Formula; Space group; Method; Result
Ag3SbS4; Pmn2_1; r2SCAN; "vibrational entropy S_vib at T = 50 K 73.6 J/(mol K); vibrational entropy S_vib at T = 100 K 146.4 J/(mol K); vibrational entropy S_vib at T = 200 K 252.8 J/(mol K); vibrational entropy S_vib at T = 298 K 324.8 J/(mol K); vibrational entropy S_vib at T = 600 K 459.2 J/(mol K); vibrational entropy S_vib at T = 1000 K 560.0 J/(mol K)"
WCo4Ni15; P4/mmm; r2SCAN; "hull distance 45 meV/atom; cohesive energy (E_coh) 4.81 eV atom⁻¹; total density of states (TDOS) at EF 1.07 per eV per atom; bare electronic specific heat coefficient γ 50.6 mJ/(mol K²); density 9.93 g/cm³; SOC-corrected formation energy 0.020 eV atom⁻¹"
NiCr2GeO6; R3; r2SCAN+U; "heat capacity Cv at 50 K 10 J/(mol K); heat capacity Cv at 100 K 49 J/(mol K); heat capacity Cv at 200 K 129 J/(mol K); heat capacity Cv at 298 K 178 J/(mol K); heat capacity Cv at 600 K 227 J/(mol K); heat capacity Cv at 1000 K 241 J/(mol K)"
PbSb2O6-type strontium metaantimonate (SrSb2O6); P-31m; r2SCAN; "vibrational entropy S_vib at T = 50 K 13.5 J/(mol K); vibrational entropy S_vib at T = 100 K 45.9 J/(mol K); vibrational entropy S_vib at T = 200 K 113.4 J/(mol K); vibrational entropy S_vib at T = 298 K 172.8 J/(mol K); vibrational entropy S_vib at T = 600 K 305.1 J/(mol K); vibrational entropy S_vib at T = 1000 K 414.0 J/(mol K)"